Calculated properties

- ZrMn<sub>6</sub>Si<sub>6</sub> (#191): DFT-r2SCAN ΔE<sub>f</sub> -0.44 eV per atom
- tetragonal Ir<sub>3</sub>Si(110) on top of monoclinic Bi<sub>2</sub>Se<sub>3</sub>O<sub>10</sub>(100): r²SCAN+rVV10 with HSE06 band edges (remark: this method failed a lab check: a barrier's change between two metals on one substrate) n-type SBH 2.16 eV, p-type SBH 2.53 eV
- Ca5O4S (R-3m), N on O's site: r²SCAN, against HSE06's band edges acceptor ionization energy 0.69 eV, depth of the deepest N level 0.69 eV
- Ca2PtGaO6 (R-3), at 4 GPa: DFT-PBEsol average DOS within approximately ±0.2 eV of the Fermi level 0.492 states/eV per atom
- Zr<sub>2</sub>Ti<sub>4</sub>Co<sub>3</sub>C<sub>3</sub> (#15): DFT-r2SCAN ΔE<sub>f</sub> -0.59 eV per atom
- BaSrCa<sub>2</sub>Se<sub>4</sub> (#10): r²SCAN+rVV10 calculated minimum direct band gap 2.34 eV
- TiWRu<sub>3</sub>Co<sub>3</sub> (#115), Mg substituting for Ti, on 1 of 4 sublattice sites: DFT-HSE06 substitution energy 2.46 eV
- Sc<sub>2</sub>O<sub>2</sub>(SeO<sub>3</sub>) (#14), holes: HSE06 + SOC (remark: The holes are so heavy that they may hop rather than move in bands, which the calculation assumes) Seebeck coefficient (1e+18 cm⁻³ doping, 300 K) 702 uV/K, Seebeck coefficient (1e+19 cm⁻³ doping, 300 K) 504 uV/K, Seebeck coefficient (1e+20 cm⁻³ doping, 300 K) 308 uV/K, Seebeck coefficient (1e+21 cm⁻³ doping, 300 K) 136 uV/K
- Rb<sub>2</sub>CdPuS<sub>4</sub> (#10): DFT-HSE06 calculated band-gap energy 1.37 eV
- Mn<sub>2</sub>Ge<sub>3</sub>O<sub>8</sub> (#12): r²SCAN+U 1D u<sub>rms</sub>(Mn) at 0 K 0.042 Å, 1D u<sub>rms</sub>(Ge) at 0 K 0.034 Å, 1D u<sub>rms</sub>(O) at 0 K 0.051 Å
- UNp<sub>2</sub>HfN<sub>4</sub> (#10): DFT-r2SCAN N(E<sub>F</sub>) 0.48 per eV per atom
- BaTiO<sub>3</sub> (#38), Ta substituting for Ti: r²SCAN with HSE06 band edges (remark: further charges may be stable; By its imaginary polar vibration the perfect crystal would distort at 0 K, and these numbers are for the undistorted form) (+1/0) defect level above the top of the valence band 3.66 eV
- BaP4Te2 (Pnma): r²SCAN+rVV10 vibrational free energy F<sub>vib</sub> at T = 50 K 38 meV/atom, vibrational free energy F<sub>vib</sub> at T = 100 K 33 meV/atom, vibrational free energy F<sub>vib</sub> at T = 200 K 12 meV/atom, vibrational free energy F<sub>vib</sub> at T = 298 K -18 meV/atom, vibrational free energy F<sub>vib</sub> at T = 600 K -153 meV/atom, vibrational free energy F<sub>vib</sub> at T = 1000 K -389 meV/atom
- V<sub>3</sub>RuNi<sub>3</sub>Si<sub>5</sub> (#160): MACE-MPA-0 (machine-learned potential) (remark: without LO-TO splitting) highest optical phonon frequency at Γ 312 cm^-1
- SeF (#1): r²SCAN+rVV10 C<sub>11</sub> 57.3 GPa, C<sub>12</sub> 9.3 GPa, C<sub>13</sub> 4.4 GPa, C<sub>22</sub> 19.2 GPa, C<sub>23</sub> 5.5 GPa, C<sub>33</sub> 21.3 GPa
- Hf2SnN MAX phase (P63/mmc), (0001) surface: the study of adsorption in HSE06+D4 (starting from r²SCAN's structures) HSE06-D4 E<sub>ad</sub> of H -1.58 eV, HSE06-D4 E<sub>ad</sub> of N -3.22 eV, HSE06+D4 adsorption energy difference (H minus N) 1.65 eV